Task: estimate the r2SCAN result for a (0001) slab of rhombohedral MgB₉N (#166) (terminated by Mg over 3 B).
Answer: average surface stress (fxx + fyy)/2 (positive in tension) 1.4 N/m